First-principles data

GeMn$_3$Sc$_2$ in Ama2
functional: r2SCAN meta-GGA
Ge NQCC (absolute value): 18.4 MHz
frequency of the uppermost Ge NQR line: 3.05 MHz

CoGeO$_6$Ru in P$\bar{3}$1c
functional: r²SCAN+U
Ge NQCC (absolute value): 6.34 MHz
frequency of the uppermost Ge NQR line: 1.06 MHz
principal EFG component V$_{zz}$ at the Ru site: 5.15 ×10²¹ V/m²
electric field gradient asymmetry η at the ruthenium nucleus: 0.00
Ru NQCC (absolute value): 57.3 MHz
frequency of the uppermost Ru NQR line: 17.2 MHz

KO$_2$RbTl$_2$ in Cm
functional: r2SCAN meta-GGA
K NQCC (absolute value): 1.36 MHz
frequency of the uppermost K NQR line: 0.682 MHz

Br$_6$InLi$_2$Na in R3
functional: r²SCAN+rVV10
In NQCC (absolute value): 0.768 MHz
frequency of the uppermost In NQR line: 0.128 MHz

C$_5$H$_4$BrClCuN in P2$_1$/c
functional: r²SCAN+rVV10
Cu NQCC (absolute value): 28.9 MHz
frequency of the uppermost Cu NQR line: 15.1 MHz
principal EFG component V$_{zz}$ at the Br site: -16.3 ×10²¹ V/m²
electric field gradient asymmetry η at the bromine nucleus: 0.97
Br NQCC (absolute value): 122 MHz
frequency of the uppermost Br NQR line: 70.0 MHz

Ca4MgCu in F-43m
functional: r2SCAN meta-GGA
Cu NQCC (absolute value): 15.0 MHz
frequency of the uppermost Cu NQR line: 7.49 MHz

LiMnAlH6 in P21/c
functional: r2SCAN meta-GGA
Mn NQCC (absolute value): 67.0 MHz
frequency of the uppermost Mn NQR line: 18.9 MHz
principal EFG component V$_{zz}$ at the Al site: 3.47 ×10²¹ V/m²
electric field gradient asymmetry η at the aluminum nucleus: 0.23
Al NQCC (absolute value): 12.3 MHz
frequency of the uppermost Al NQR line: 3.65 MHz

F$_6$H$_2$Mg in C2/c
functional: r2SCAN meta-GGA
H NQCC (absolute value): 0.118 MHz
frequency of the uppermost H NQR line: 0.089 MHz

ClCsHI in Pm
functional: r²SCAN+rVV10
H NQCC (absolute value): 0.077 MHz
frequency of the uppermost H NQR line: 0.058 MHz
principal EFG component V$_{zz}$ at the I site: 19.6 ×10²¹ V/m²
electric field gradient asymmetry η at the iodine nucleus: 0.04
I NQCC (absolute value): 327 MHz
frequency of the uppermost I NQR line: 98.0 MHz

NaGdP2S6 in P-1
functional: r2SCAN meta-GGA
Gd NQCC (absolute value): 223 MHz
frequency of the uppermost Gd NQR line: 125 MHz

YbBO3 in R-3c
functional: r2SCAN meta-GGA
O NQCC (absolute value): 3.55 MHz
frequency of the uppermost O NQR line: 0.962 MHz

BrEuO$_2$Sb in Cmcm
functional: r2SCAN meta-GGA
Sb NQCC (absolute value): 372 MHz
frequency of the uppermost Sb NQR line: 111 MHz
principal EFG component V$_{zz}$ at the O site: 6.01 ×10²¹ V/m²
electric field gradient asymmetry η at the oxygen nucleus: 0.76
O NQCC (absolute value): 3.72 MHz
frequency of the uppermost O NQR line: 1.02 MHz

MnSb$_2$Sc$_6$ in P$\bar{6}$2m
functional: r2SCAN meta-GGA
Sb NQCC (absolute value): 20.8 MHz
frequency of the uppermost Sb NQR line: 6.24 MHz

Cl$_7$InK$_2$Mg$_2$ in I4/mmm
functional: r²SCAN+rVV10
Mg NQCC (absolute value): 1.19 MHz
frequency of the uppermost Mg NQR line: 0.358 MHz
principal EFG component V$_{zz}$ at the In site: 0.40 ×10²¹ V/m²
electric field gradient asymmetry η at the indium nucleus: 0.00
In NQCC (absolute value): 7.55 MHz
frequency of the uppermost In NQR line: 1.26 MHz

In2GeTe4 in I-42m
functional: r²SCAN+rVV10
Ge NQCC (absolute value): 2.29 MHz
frequency of the uppermost Ge NQR line: 0.382 MHz
principal EFG component V$_{zz}$ at the Te site: -22.3 ×10²¹ V/m²
electric field gradient asymmetry η at the tellurium nucleus: 0.51

Pd$_9$V$_2$Zr in R$\bar{3}$m
functional: r2SCAN meta-GGA
V NQCC (absolute value): 0.160 MHz
frequency of the uppermost V NQR line: 0.034 MHz

Ag3Cr2TiSe6 in C2/m
functional: r2SCAN meta-GGA
Ti NQCC (absolute value): 39.4 MHz
frequency of the uppermost Ti NQR line: 7.94 MHz

SrMg2GaSi in I4mm
functional: r2SCAN meta-GGA
Mg NQCC (absolute value): 3.71 MHz
frequency of the uppermost Mg NQR line: 1.08 MHz
principal EFG component V$_{zz}$ at the Ga site: -1.33 ×10²¹ V/m²
electric field gradient asymmetry η at the gallium nucleus: 0.00
Ga NQCC (absolute value): 5.51 MHz
frequency of the uppermost Ga NQR line: 2.75 MHz

BaCaLa$_2$Ru in P4/mmm
functional: r2SCAN meta-GGA
Ca NQCC (absolute value): 6.06 MHz
frequency of the uppermost Ca NQR line: 1.30 MHz
principal EFG component V$_{zz}$ at the La site: 6.78 ×10²¹ V/m²
electric field gradient asymmetry η at the lanthanum nucleus: 0.95
La NQCC (absolute value): 33.8 MHz
frequency of the uppermost La NQR line: 6.54 MHz

AsIn$_2$Sb in P$\bar{4}$m2
functional: r²SCAN+rVV10
Sb NQCC (absolute value): 51.1 MHz
frequency of the uppermost Sb NQR line: 15.3 MHz
principal EFG component V$_{zz}$ at the As site: -2.72 ×10²¹ V/m²
electric field gradient asymmetry η at the arsenic nucleus: 0.00
As NQCC (absolute value): 20.4 MHz
frequency of the uppermost As NQR line: 10.2 MHz

Cl$_9$Cr$_2$K$_3$Na in P$\bar{3}$m1
functional: r²SCAN+U+rVV10
Cr NQCC (absolute value): 20.1 MHz
frequency of the uppermost Cr NQR line: 10.0 MHz

Cs2HfW3O12 in C2
functional: r2SCAN meta-GGA
Hf NQCC (absolute value): 531 MHz
frequency of the uppermost Hf NQR line: 114 MHz

AsCl$_6$CuK$_2$ in C2
functional: r²SCAN+rVV10
Cu NQCC (absolute value): 16.6 MHz
frequency of the uppermost Cu NQR line: 8.51 MHz
principal EFG component V$_{zz}$ at the As site: 3.45 ×10²¹ V/m²
electric field gradient asymmetry η at the arsenic nucleus: 0.97
As NQCC (absolute value): 25.9 MHz
frequency of the uppermost As NQR line: 14.9 MHz

CoCrGaO$_4$ in P4$_1$22
functional: r²SCAN+U
Ga NQCC (absolute value): 7.55 MHz
frequency of the uppermost Ga NQR line: 4.29 MHz
principal EFG component V$_{zz}$ at the Cr site: 0.66 ×10²¹ V/m²
electric field gradient asymmetry η at the chromium nucleus: 0.27
Cr NQCC (absolute value): 2.38 MHz
frequency of the uppermost Cr NQR line: 1.20 MHz

AgInS$_4$Zn$_2$ in I$\bar{4}$2m
functional: r2SCAN meta-GGA
S NQCC (absolute value): 9.21 MHz
frequency of the uppermost S NQR line: 5.05 MHz

Na2MnRuO6 in P21/c
functional: r²SCAN+U
Mn NQCC (absolute value): 1.23 MHz
frequency of the uppermost Mn NQR line: 0.342 MHz
principal EFG component V$_{zz}$ at the Ru site: 1.24 ×10²¹ V/m²
electric field gradient asymmetry η at the ruthenium nucleus: 0.29
Ru NQCC (absolute value): 13.7 MHz
frequency of the uppermost Ru NQR line: 4.05 MHz

CsH$_2$InO$_8$P$_2$ in P2$_1$/c
functional: r2SCAN meta-GGA
In NQCC (absolute value): 52.9 MHz
frequency of the uppermost In NQR line: 8.73 MHz

Al$_4$La$_2$Pt$_3$Ru in P$\bar{4}$m2
functional: r2SCAN meta-GGA
Ru NQCC (absolute value): 101 MHz
frequency of the uppermost Ru NQR line: 30.2 MHz

MgO$_6$TiW in P$\bar{3}$1c
functional: r2SCAN meta-GGA
Ti NQCC (absolute value): 6.41 MHz
frequency of the uppermost Ti NQR line: 1.37 MHz
principal EFG component V$_{zz}$ at the W site: 10.3 ×10²¹ V/m²
electric field gradient asymmetry η at the tungsten nucleus: 0.00
principal EFG component V$_{zz}$ at the O site: 1.77 ×10²¹ V/m²
electric field gradient asymmetry η at the oxygen nucleus: 0.84

Hf3Nb3Sn2 in R32
functional: r2SCAN meta-GGA
Nb NQCC (absolute value): 56.0 MHz
frequency of the uppermost Nb NQR line: 9.33 MHz
principal EFG component V$_{zz}$ at the Sn site: 0.27 ×10²¹ V/m²
electric field gradient asymmetry η at the tin nucleus: 0.00

Li2BeBr4 in I-42m
functional: r²SCAN+rVV10
Be NQCC (absolute value): 0.030 MHz
frequency of the uppermost Be NQR line: 0.015 MHz
principal EFG component V$_{zz}$ at the Br site: 18.1 ×10²¹ V/m²
electric field gradient asymmetry η at the bromine nucleus: 0.49
Br NQCC (absolute value): 135 MHz
frequency of the uppermost Br NQR line: 70.4 MHz

GaLi$_2$O$_4$Tl in I$\bar{4}$2m
functional: r2SCAN meta-GGA
O NQCC (absolute value): 5.09 MHz
frequency of the uppermost O NQR line: 1.36 MHz